- stannite CZGeSe (#121), point defect Li_Zn, under the most favorable growth conditions for the defect: r2SCAN with HSE06 band edges formation energy in the 0 charge state with the Fermi level at the valence band maximum 0.53 eV, formation energy in the -1 charge state with the Fermi level at the valence band maximum 0.57 eV
- KH4F5 (#88), point defect Li_i, under the most favorable growth conditions for the defect: r2SCAN with HSE06 band edges (remark: further charges may be stable) formation energy in the +1 charge state with the Fermi level at the valence band maximum -4.03 eV
- monoclinic sodium metathioantimonite, point defect Te_Sb, under the most favorable growth conditions for the defect: r2SCAN with HSE06 band edges formation energy in the +1 charge state with the Fermi level at the valence band maximum -0.13 eV, formation energy in the 0 charge state with the Fermi level at the valence band maximum 0.66 eV, formation energy in the -1 charge state with the Fermi level at the valence band maximum 0.99 eV
- ordered SrZr0.75Ti0.25O3 (#2), point defect v_Ti, under the most favorable growth conditions for the defect: r2SCAN with HSE06 band edges formation energy in the -4 charge state with the Fermi level at the valence band maximum 12.39 eV
- indium trifluoride (#167), point defect Zr_In, under the most favorable growth conditions for the defect: r2SCAN with HSE06 band edges (remark: further charges may be stable) formation energy in the +1 charge state with the Fermi level at the valence band maximum -5.38 eV
- CoSbS3 (#62), point defect S_i, under the most favorable growth conditions for the defect: r2SCAN with HSE06 band edges (remark: further charges may be stable) formation energy in the 0 charge state with the Fermi level at the valence band maximum 1.75 eV
- half-Heusler yttrium platinum antimonide, point defect C_Sb, under the most favorable growth conditions for the defect: r2SCAN with HSE06 band edges formation energy in the 0 charge state with the Fermi level at the valence band maximum 4.93 eV, formation energy in the -1 charge state with the Fermi level at the valence band maximum 4.95 eV
- wolframite-type magnesium molybdate, point defect Mg_i, under the most favorable growth conditions for the defect: r2SCAN with HSE06 band edges (remark: further charges may be stable) formation energy in the +2 charge state with the Fermi level at the valence band maximum -4.72 eV, formation energy in the +1 charge state with the Fermi level at the valence band maximum -1.94 eV